Computed values

Be<sub>4</sub>SiAs [Cmmm] by r²SCAN -> theoretical density 2.60 g/cm^3, decomposition energy (negative if stable) 623 meV/atom, atomisation energy per atom 3.27 eV/atom, total DOS at the Fermi energy 0.23 per eV per atom
a-As<sub>38</sub>Ge<sub>13</sub>Se<sub>49</sub> by r2SCAN+rVV10 (remark: a learned potential made the glass) -> mass per unit volume 4.42 g/cm^3
NbV<sub>5</sub>Mo<sub>2</sub> [I4/mmm] by r²SCAN -> theoretical density 7.74 g/cm^3
MgHg<sub>4</sub>Se<sub>5</sub> [I-4] by r2SCAN+rVV10 -> theoretical density 7.15 g/cm^3, decomposition energy (negative if stable) 34 meV/atom, atomisation energy per atom 2.29 eV/atom
amorphous Ta63Hf27Ba10 oxide by r2SCAN+rVV10 (remark: a learned potential made the glass) -> density (d) 7.844 g/cm^3, elastic modulus 96.075 GPa, mean number of nearest neighbours around a cation 6.242, average bond length d<sub>avg</sub> 2.143 angstrom, formation energy per atom -3.254 eV/atom
RbTiI3 [C2/m] by r2SCAN+U+rVV10 -> theoretical density 4.37 g/cm^3, E<sub>form</sub> (SOC) -1.274 eV/atom
SrCo2NbN3 [P4/nmm] by r²SCAN -> theoretical density 5.97 g/cm^3, decomposition energy (negative if stable) 173 meV/atom, atomisation energy per atom 5.17 eV/atom, total DOS at the Fermi energy 0.38 per eV per atom
NdCu2O4 [C2/c] by r2SCANh -> theoretical density 6.90 g/cm^3
Zr<sub>6</sub>Si [I4/mmm] by r²SCAN -> theoretical density 5.94 g/cm^3, decomposition energy (negative if stable) 225 meV/atom, atomisation energy per atom 5.67 eV/atom, total DOS at the Fermi energy 0.79 per eV per atom
a-Ge<sub>17</sub>Si<sub>14</sub>Se<sub>57</sub>Te<sub>12</sub> by r2SCAN+rVV10 (remark: a learned potential made the glass) -> mass per unit volume 3.98 g/cm^3
Ag<sub>7</sub>Cd<sub>4</sub>MnSi<sub>4</sub>S<sub>16</sub> [P1] by r2SCANh -> theoretical density 4.39 g/cm^3, decomposition energy (negative if stable) 62 meV/atom
Co<sub>5</sub>Ga [Cmmm] by PBEsol -> theoretical density 9.344 g/cm^3, mean nearest-neighbour (NN) spacing 2.425 angstrom, cell parameter a 3.522 angstrom, lattice constant b 10.51 angstrom, c 3.499 angstrom, Co-site bond distance averaged over the first neighbor shell 2.564 angstrom
Ta<sub>2</sub>FeB<sub>2</sub> [P4/mbm] by r²SCAN -> theoretical density 12.96 g/cm^3, decomposition energy (negative if stable) -10 meV/atom, atomisation energy per atom 7.31 eV/atom, total DOS at the Fermi energy 0.33 per eV per atom
SrC<sub>2</sub>O<sub>2</sub>N<sub>2</sub> [R3c] by r²SCAN -> theoretical density 3.32 g/cm^3, decomposition energy (negative if stable) -4 meV/atom, atomisation energy per atom 5.98 eV/atom
SbTe<sub>2</sub> [P-3m1] by r2SCAN+rVV10 -> theoretical density 6.60 g/cm^3, decomposition energy (negative if stable) 68 meV/atom, atomisation energy per atom 2.62 eV/atom, total DOS at the Fermi energy 0.68 per eV per atom
amorphous 29.9La<sub>2</sub>O<sub>3</sub>–48.1HfO<sub>2</sub>–22.1ZrO<sub>2</sub> (mol%) by r2SCAN+rVV10 (remark: a learned potential made the glass) -> mass per unit volume 7.27 g/cm^3